DFT results

crystal & symmetry & method & reflectance (450 nm) [%] & reflectance (550 nm) [%] & reflectance (633 nm) [%] & reflectance (650 nm) [%] \\
\hline
tetragonal ScZn2Si & P4/mmm & r²SCAN & 63 & 63 & 58 & 57 \\
orthorhombic YbAuAl & Pnma & r²SCAN & 57 & 56 & 58 & 58 \\
La2Pt3ZnP4 & P-4m2 & r²SCAN & 44 & 43 & 44 & 45 \\
tetragonal Pd15AuBi4 & P4/mmm & r²SCAN & 64 & 66 & 67 & 67 \\
FeNi4Cu3 & I4/mmm & r²SCAN & 62 & 65 & 67 & 67 \\
hexagonal YFe3Co2 & P6/mmm & r²SCAN & 57 & 56 & 56 & 57 \\
La2PdZn4Ga3 & P-4m2 & r²SCAN & 52 & 59 & 59 & 60 \\
rhombohedral MgAu4ZnAl2 & R-3m & r²SCAN & 82 & 77 & 76 & 76 \\
monoclinic Zr2Pt2Ga & C2/c & r²SCAN & 47 & 50 & 57 & 58 \\
trigonal Mg3PtAg2 & P-3m1 & r²SCAN & 71 & 73 & 74 & 76 \\
tetragonal La2NiCu3As4 & P-4m2 & r²SCAN & 48 & 52 & 53 & 53 \\
rhombohedral Sc4Ir2Ga & R-3m & r²SCAN & 39 & 45 & 46 & 46 \\
FeAl3Si2 & I4cm & r²SCAN & 55 & 54 & 57 & 56 \\
orthorhombic Pd6In5Ga & Cmmm & r²SCAN & 43 & 47 & 52 & 58 \\
cubic Ce3Sn & Pm-3m & r²SCAN & 55 & 57 & 56 & 57 \\
SrAuAl2 & Cmcm & r²SCAN & 50 & 47 & 48 & 49 \\
orthorhombic BaCa3Rh & Imm2 & r²SCAN & 46 & 49 & 51 & 52 \\
cubic EuCu3Mn4O12 & Im-3 & r²SCAN+U & 30 & 24 & 24 & 24 \\
tetragonal Nb2MoRh9 & P4/mmm & r²SCAN & 70 & 68 & 67 & 66 \\
orthorhombic Ca3Y3Ni4 & Amm2 & r²SCAN & 57 & 55 & 56 & 57 \\
cubic Hf3ZrBN3 & Pm-3m & r²SCAN & 35 & 46 & 54 & 53 \\
Sc2Cu4Be3 & Fmmm & r²SCAN & 46 & 49 & 56 & 59 \\
orthorhombic Cs2SrInSb2 & Ibam & r²SCAN+rVV10 & 31 & 31 & 33 & 33 \\
TiNbCP & P-3m1 & r²SCAN & 49 & 48 & 51 & 52 \\
cubic Mg6Sn2N & Fm-3m & r²SCAN & 61 & 58 & 56 & 58 \\
hexagonal Y3Mg3RhPd2 & P-62m & r²SCAN & 47 & 49 & 62 & 63 \\
hexagonal CuTaS2 & P6_3/mmc & r²SCAN & 26 & 43 & 43 & 42 \\
BaCu2BiSb & P4/nmm & r²SCAN+rVV10 & 49 & 43 & 38 & 37 \\
orthorhombic La3NiPt2ZnSn2 & Amm2 & r²SCAN & 46 & 49 & 56 & 56 \\
tetragonal La2Pd3CuSn4 & P-4m2 & r²SCAN & 37 & 50 & 54 & 54 \\
HoGa3 & P63/mmc & r²SCAN & 70 & 72 & 73 & 73 \\
orthorhombic CaAlAs & Cmcm & r²SCAN & 42 & 37 & 36 & 35 \\